Calculated properties

At the DFT-PBEsol level, ZrNiSi4 (space group R-3m) shows a bulk modulus of 141 GPa.
At the DFT (r2SCAN) level, ScTaO4 (space group Pnc2) shows a switching barrier upper bound of 65.4 meV/atom, a polar well depth upper bound of 48.0 meV/atom and a non-polar reference's energy above the crystal of 48.0 meV/atom.
At the HSE06 + spin-orbit coupling level, positive charge carriers (holes) in CaMg2CrN4 (space group Pmn21) shows a Seebeck coefficient at 900 K (doping 1e+18 per cm³) of 826 μV/K, a Seebeck coefficient at 900 K (doping 1e+19 per cm³) of 628 μV/K, a Seebeck coefficient at 900 K (doping 1e+20 per cm³) of 430 μV/K and a Seebeck coefficient at 900 K (doping 1e+21 per cm³) of 234 μV/K.
According to hybrid DFT (HSE06), Pb2MnSi2O7Cl (space group P4bm) has a Young's modulus in HSE06 of 111 GPa, a shear modulus of 44.2 GPa, a bulk modulus in HSE06 of 77 GPa and a polycrystalline Poisson's ratio of 0.259.
At the DFT (r2SCAN) level, Sc6CP2Se3 (space group C2/m) shows a states at the Fermi level per eV per atom of its element (Sc 3d) of 0.62, a states at the Fermi level per eV per atom of its element (C 2p) of 0.051, a states at the Fermi level per eV per atom of its element (P 3p) of 0.064 and a states at the Fermi level per eV per atom of its element (Se 4p) of 0.068.
At the MEAM (force field) level, CrMn2Ni (space group P4/mmm) (uniaxially strained by +0.75% along [100]) shows a lowest optical phonon at the zone centre (negative if imaginary) of 166.8 cm⁻¹.
According to SG4, Li5HF4 (space group R-3m) (+3% equibiaxial strain in (0001)) has an electron effective mass of 0.74 m_e.
At the DFT (r2SCAN) level, V5AlC2 (space group Immm) shows an interband ε2 (3 eV) of 16 and an interband ε2 (5 eV) of 10.
According to DFT (r2SCAN), Sc8Co2Bi (space group C2/m) has a mean Bader basin volume (Sc) of 15.7 Å³, a mean Bader basin volume (Co) of 35.3 Å³ and a mean Bader basin volume (Bi) of 44.6 Å³.
According to DFT-PBEsol, MgZn2S3 (space group Cmc21) has a volume of 20.3 Å³/atom.
According to r2SCAN+rVV10 with HSE06 band edges, the tetragonal SrGa4(101)/orthorhombic Sr2SnS4(100) interface (remark: this method failed a lab check: a barrier's change between two metals on one substrate) has an electron barrier of 0.705 eV and a hole barrier of 2.88 eV.
At the DFT (r2SCAN) level, PbPdO2 (space group Imma) shows a mean phonon frequency (Pb) of 91 cm-1, a mean phonon frequency (Pd) of 188 cm-1 and a mean phonon frequency (O) of 428 cm-1.
At the DFT (r2SCAN) level, Ca2Rh5B2Bi (space group P4/mbm) shows a reflectance (450 nm) of 43 %, a reflectance (550 nm) of 51 %, a reflectance (633 nm) of 53 % and a reflectance (650 nm) of 53 %.
At the r2SCAN+rVV10 with HSE06 band edges level, a vacancy on the cadmium sublattice (VCd) in ordered Mg0.5Cd0.5Te0.25Se0.75 (space group C2) shows a zero phonon line (electron capture at charge -1) of 0.79 eV, a relaxation energy (electron capture at charge -1) of 0.41 eV, a mean phonon energy (electron capture at charge -1) of 22 meV, a lower bound on the Huang Rhys factor (electron capture at charge -1) of 18.6, a classical barrier to nonradiative capture (electron capture at charge -1) of 0.09 eV and an emission peak if radiative (electron capture at charge -1) of 0.38 eV.
According to HSE06 + spin-orbit coupling, the Si0.46875Ge0.53125/Si0.28125Ge0.71875 heterojunction grown on Si0.25Ge0.75(001) has an electron barrier from the first layer into the second of 0.197 eV, a hole barrier from the first layer into the second of -0.117 eV, a calculated first layer's gap of 0.836 eV and a calculated second layer's gap of 0.917 eV.
According to r2SCAN+rVV10, CuPtCl5 (space group C2/c) has a sizes of spin moments (with spin-orbit coupling, Cu) of 0.23 μB and a net spin moment (with spin-orbit coupling) of 0.39 μB per formula unit.